According to r²SCAN, BaIr2AsP (I4mm) has a N(EF) of 0.52 per eV per atom.

At the r²SCAN level, BiSn3Pt12 (#123) shows a N(EF) of 0.27 per eV per atom.

At the r²SCAN level, BaSr2CaRh (P4/mmm) shows a N(EF) of 0.55 per eV per atom.

According to r²SCAN, HfTiGa2 (P4/mmm) has a N(EF) of 0.55 per eV per atom.

According to r²SCAN, Au2ThGe2 (#139) has a N(EF) of 0.31 per eV per atom.

According to r²SCAN, In3Pd2Y2 (#12) has a N(EF) of 0.59 per eV per atom.

At the r²SCAN level, Ir4HfLa2Si3 (#115) shows a N(EF) of 0.38 per eV per atom.

According to r²SCAN, BiNiMg (#129) has a N(EF) of 0.46 per eV per atom.

According to r²SCAN, Pd6VMg (#123) has a N(EF) of 0.65 per eV per atom.

According to r²SCAN, Pd5IrLa6 (#71) has a N(EF) of 0.70 per eV per atom.

At the r²SCAN level, Ga2Ba3Si4 (#12) shows a N(EF) of 0.38 per eV per atom.

According to r²SCAN, Ir12Mn3V (#123) has a N(EF) of 0.83 per eV per atom.

According to r²SCAN, Zn2MgCa2 (#15) has a N(EF) of 0.62 per eV per atom.

At the r²SCAN level, NiAs-type TiSe shows a N(EF) of 0.56 per eV per atom.

According to r²SCAN, CuRh9Mn2 (#123) has a N(EF) of 1.20 per eV per atom.

At the r²SCAN level, Ir5NbTi6 (#71) shows a N(EF) of 0.45 per eV per atom.